Calculated properties

[r2SCANh] Cr2SiO4 (No. 70): net moment per formula unit = 0.00 μB
[r2SCAN+rVV10] BeTl2Te2 (No. 115): magnetic moment per formula unit = 0.00 μB
[DFT (PBE)] PbYBa (No. 139): magnetic moment per formula unit = 0.00 μB
[DFT (r2SCAN)] Be2Ge5N8 (No. 11): net magnetic moment per formula unit = 0.00 μB